DFT results

MgSc2Cu [P4/mmm]
functional: PBEsol
volume of the conventional unit cell (Z = 1): 79.30 Å³

Mg-Co-Al compound Mg₂CoAl [P6₃/mmc]
functional: PBEsol
unit cell volume (Z = 2): 131.0 Å³
volume per atom: 16.37 Å³

Sr₂ZrHfO₆ (strontium zirconium hafnium oxide) [I4/m]
functional: PBEsol
cell volume: 272.5 Å³
number of formula units Z: 2

Fe-Ir compound Fe₈Ir [I4/mmm]
functional: PBEsol
unit cell volume (Z = 2): 206.1 Å³
volume per atom: 11.45 Å³

LuAgP2S6 [P-31c]
functional: HSE06+D3
cell volume (Z = 2): 420.4 Å³

Ti₆Sc₂O (titanium scandium oxide) [P-3m1]
functional: PBEsol
unit cell volume: 148.2 Å³
number of atoms in the cell: 9

Ag-In-Sn compound AgInSn₂ [P-6m2]
functional: MACE-MPA-0 (machine-learned potential)
conventional cell volume: 216.6 Å³
number of formula units Z: 2

K4PbO4 [P-1]
functional: r2SCAN
cell volume: 374.8 Å³
number of atoms in the cell: 18

Hf₃TiN₄ (hafnium titanium nitride) [I4/mmm]
functional: PBEsol
volume of the conventional unit cell: 175.4 Å³
number of formula units Z: 2

NaAu3S2 [Ibam]
functional: r2SCAN+rVV10
conventional cell volume: 539.5 Å³
number of atoms in the cell: 24

Mg2HgSSe2 [Cmc21]
functional: MACE-MPA-0 (machine-learned potential)
cell volume (24 atoms): 650.9 Å³

Ba₂Pt₈P (barium platinum phosphide) [Amm2]
functional: r2SCAN
cell volume: 427.2 Å³
number of atoms in the cell: 22
volume per atom: 19.42 Å³

Ni₃ZnSi (nickel zinc silicide) [Pm-3m]
functional: SevenNet-0 (machine-learned potential)
unit-cell volume: 80.88 Å³
number of atoms in the cell: 5

Y-Zr-In compound Y₂ZrIn₂ [Immm]
functional: r2SCAN
unit cell volume: 273.5 Å³
number of formula units Z: 2
volume per atom: 27.35 Å³

SnGe3O8 [Immm]
functional: PET-OMAD-S (machine-learned potential)
conventional cell volume: 242.8 Å³
number of atoms in the cell: 24
volume per atom: 10.12 Å³

alpha-Sr2CrO4 [I4/mmm]
functional: r2SCAN
conventional cell volume: 180.0 Å³
number of formula units Z: 2
volume per atom: 12.86 Å³